First-principles data

Calculations on the (31-1) Hf2Ta2C3 surface in C2/m (slab: large) with RPBE yield an adsorption energy of F by RPBE of -1.69 eV.